Computed values

## ZnFeGaO4 [No. 74]
r²SCAN with the gap of HSE06, with independent particles results
film's extinction coefficient k at 248 nm: 0.32
film's refractive index n at 248 nm: 2.53

## La4Ni2InB6 [R-3m]
r²SCAN, with independent particles results
film's extinction coefficient k at 248 nm: 2.25
film's refractive index n at 248 nm: 1.84

## Ba3Bi2O6 [I4/mmm]
r²SCAN with the gap of HSE06, with independent particles results
film's extinction coefficient k at 248 nm: 0.82
film's refractive index n at 248 nm: 2.32